Computed values

[r²SCAN+rVV10] CuAlTe2 [I-42d], at 600 K: cubic-to-harmonic force ratio in percent at classical thermal displacements = 29, percentage of the inverse lifetime of heat-carrying phonons due to four-phonon collisions = 28, percentage contribution of tunneling to thermal conductivity = 3
[r²SCAN] Ca5Zn7Mo6O30 [No. 1]: rigidity modulus = 31 GPa, modulus of elasticity = 80 GPa
[r²SCAN+rVV10] Li2SrCdCl6 [C2/c]: distance to the convex hull = 63 meV atom⁻¹, E_coh per atom = 3.53 eV/atom, density = 2.85 g/cc
[r²SCAN with spin–orbit coupling] Ruddlesden-Popper Ba4Zr3S10 [No. 139], n-type carriers (remark: The undoped crystal's own electrons and holes change the coefficient by 10 μV/K or more up to 10¹⁸ per cm³ at 900 K, and the second set's often at heavier doping and lower temperature too. Those values hang on the gap, and on giving electrons and holes the same relaxation time. r2SCAN usually makes a gap too narrow. HSE06 gives these bands a gap of 1.18 eV): thermoelectric power (TEP) at 600 K with doping of 1e+18 per cubic centimetre = -504 μV K⁻¹, thermoelectric power (TEP) at 600 K with doping of 1e+19 per cubic centimetre = -309 μV K⁻¹, thermoelectric power (TEP) at 600 K with doping of 1e+20 per cubic centimetre = -122 μV K⁻¹
[N12] Rh6FeCuGa8 [I4/mmm]: electronic density of states near the Fermi level (within about 0.4 eV) = 0.411 states/eV per atom, DOS spin polarization near E_F = 1.05 %, largest local magnetic moment (spin contribution) = 1.292 Bohr magnetons
[r²SCAN] Sr3TbRhO6 [No. 167], at 600 kelvin: cubic-to-harmonic force ratio in percent at classical thermal displacements = 21, percentage of the inverse lifetime of heat-carrying phonons due to four-phonon collisions = 8, percentage contribution of tunneling to thermal conductivity = 19
[r²SCAN] Ni4Pd4Cu5 [I4/m]: n(Ni 3d) per atom summed over filled states = 8.8, nickel 3d band centre (filled states only, Fermi level at zero) = -2.00 eV, n(Pd 4d) per atom summed over filled states = 9.4, palladium 4d band centre (filled states only, Fermi level at zero) = -3.11 eV, n(Cu 3d) per atom summed over filled states = 9.8, copper 3d band centre (filled states only, Fermi level at zero) = -2.55 eV
[r²SCAN+rVV10] C6H21Cl3N2 [No. 4]: energy separation between the two highest valence bands = 0.00 eV
[r²SCAN+U] PbMnO(BO3) [No. 62]: rigidity modulus = 32 GPa, modulus of elasticity = 81 GPa
[r²SCAN+rVV10] α-Al(100)/tetragonal Sr2ZnN2(001): shortest nearest-neighbor distance across the interface = 1.80 Å, potential step due to the interface dipole = 2.59 eV
[EAM (force field)] MoCoNi [No. 156] (remark: without LO-TO splitting): highest phonon wavenumber at q = 0 (without LO–TO splitting) = 244 cm-1
[r²SCAN+rVV10 with HSE06 band edges] MgCd3Te4 [Amm2], interstitial Cd (remark: further charges may be stable): (+/0) CTL above the VBM = 1.60 eV, donor ionization energy (+/0) = 0.31 eV